CsCl-type YAu was studied in GGA-PBEsol, where its unit cell volume equals 44.64 Å³, its number of atoms in the cell equals 2 and its volume per atom equals 22.32 Å³.

Cu2InGaO4 [P-3m1] was studied in PBEsol+U, where its cell volume V equals 100.2 Å³ and its number of formula units Z equals 1.

Pr2S3F [P2/m] was studied in r²SCAN, where its volume of the conventional unit cell equals 258.6 Å³, its number of formula units Z equals 2 and its volume per atom equals 21.55 Å³.

chalcopyrite AgInSe2 was studied in SevenNet-0 (machine-learned potential), where its cell volume V equals 465.6 Å³, its number of formula units Z equals 4 and its volume per atom equals 29.10 Å³.

In3Ga2N2As3 [Cm] was studied in r²SCAN, where its volume of the conventional unit cell equals 407.3 Å³ and its number of atoms in the cell equals 20.

Within r²SCAN, ScBiO3 [P63/mmc] is found to have a cell volume (Z = 2) of 152.7 Å³.

K2LiGaF6 [Fm-3m] was studied in GGA-PBEsol, where its unit cell volume equals 500.9 Å³, its number of atoms in the cell equals 40 and its volume per atom equals 12.52 Å³.

Within r²SCAN+rVV10, SbOF3 [P-1] is found to have a cell volume (Z = 4) of 306.0 Å³.